Calculated properties

crystal; symmetry; method; result
Ni2In-type barium hydride; -; r²SCAN; "volume of the conventional unit cell 102.3 Å³; number of formula units Z 2"
AlGaTa2O8; Cm; PET-MAD-S 1.6 (machine-learned potential); "unit cell volume 290.1 Å³; number of formula units Z 2; volume per atom 12.09 Å³"
TaIr2Au; Immm; GAM; conventional cell volume (8 atoms) 126.8 Å³
La3Mg4Rh4; Immm; r²SCAN; volume of the conventional unit cell (22 atoms) 475.0 Å³